Computed values

As1 Ge2 Zr2 (#38) was studied in r²SCAN, where its magnetic moment per formula unit equals 0.00 μB. O6 Sc2 W1 (#136) was studied in r²SCAN, where its total spin moment equals 0.00 μB/formula unit. Within r²SCAN+rVV10, Ba1 Cd1 F1 Sb1 (#129) is found to have a total magnetic moment of 0.00 μB per formula unit. Ce1 Ga2 (#191) was studied in HSE, where its net moment equals 1.02 μB/formula unit. Within r²SCAN, Cd1 Mg4 S5 (#119) is found to have a magnetic moment per formula unit of 0.00 μB. As1 Ba1 S3 (#14) was studied in r²SCAN+rVV10, where its magnetic moment equals 0.00 μB per formula unit. Within r²SCANh, CoGa3 (P42/mnm) is found to have a magnetic moment of 0.00 μB/formula unit. Within r²SCANh, MnP-type IrSi (Pnma) is found to have a total spin moment per formula unit of 0.00 μB. As4 Hg2 Si1 Sn1 (#82) was studied in r²SCAN+rVV10, where its net moment per formula unit equals 0.00 μB. CsBe2AlS4 (Ima2) was studied in r²SCAN+rVV10, where its magnetic moment equals 0.00 μB/formula unit. Co1 F2 H4 O2 (#12) was studied in r²SCAN+rVV10 (remark: other calculations of this phase find no net moment), where its total spin moment equals 3.00 μB/formula unit. Within HSEsol, Ge1 Mg1 O6 Te1 (#102) is found to have a magnetic moment of 0.00 μB per formula unit. Cl4 Na2 Ni1 (#55) was studied in GGA-PBE (remark: another spin order may be lower), where its total spin moment per formula unit equals 2.00 μB. Within r²SCAN+rVV10, Pd2 Te1 Tl1 (#57) is found to have a net moment of 0.00 μB/formula unit. Cr3AlC2 MAX phase was studied in GGA-PBEsol, where its magnetic moment per formula unit equals 1.23 μB. Within r²SCAN, ScTiCo4 (F-43m) is found to have a total spin moment of 3.93 μB per formula unit. Cu1 Ge1 Ir3 Na1 Sb2 Sn1 Ta3 (#160) was studied in r²SCAN, where its net magnetic moment per formula unit equals 0.00 μB. Ni8 P2 Pd1 (#2) was studied in r²SCAN, where its magnetic moment equals 0.00 μB/formula unit. Na1 O4 V2 (#15) was studied in HSEsol, where its magnetic moment per formula unit equals 3.00 μB. Within r²SCAN, Ba2 Nb2 O7 (#36) is found to have a magnetic moment of 0.00 μB per formula unit. Within r²SCAN, Rh2CdIn (P4/mmm) is found to have a net moment per formula unit of 0.00 μB. Sr2NiO3 (Immm) was studied in r²SCAN+U, where its net moment equals 0.00 μB/formula unit. Ca9Sb2(BO3)3As (P63/mcm) was studied in r²SCAN, where its net magnetic moment equals 0.00 μB/formula unit. Within GGA-PBE, KNaSe3 (Cmc21) is found to have a magnetic moment of 0.00 μB/formula unit. Within r²SCAN, Y4AgS2 (Cmcm) is found to have a total magnetic moment per formula unit of 0.00 μB. Within r²SCAN, magnesium dodecaboride (MgB12) (#225) is found to have a magnetic moment of 0.00 μB per formula unit. B2 Co1 Mn4 Si1 (#12) was studied in r²SCAN, where its total spin moment per formula unit equals 10.61 μB. Cu7 Ni1 O48 Y24 (#2) was studied in r²SCAN+U (remark: the magnetic order is undecided), where its net moment per formula unit equals 1.00 μB. Ni5 Si3 (#15) was studied in r²SCAN, where its magnetic moment equals 0.00 μB per formula unit. yttrium oxysulphide (Y2O2S) (#139) was studied in r²SCAN, where its total magnetic moment equals 0.00 μB/formula unit. Be3 C1 O1 (#148) was studied in r²SCAN, where its magnetic moment per formula unit equals 0.00 μB. Np4 Pu1 S5 (#87) was studied in r²SCAN, where its net magnetic moment per formula unit equals 0.00 μB.